Computed values

DFT (r2SCAN) predicts that scheelite-type CaMoO4 has a vibrational entropy (50 K) of 7.2 J/(mol K), a vibrational entropy (100 K) of 30.0 J/(mol K), a vibrational entropy (200 K) of 79.8 J/(mol K), a vibrational entropy (298 K) of 120.6 J/(mol K), a vibrational entropy (600 K) of 208.8 J/(mol K) and a vibrational entropy (1000 K) of 280.8 J/(mol K). As measured, it has a standard entropy of 29.3 cal/(mol K) (298 K).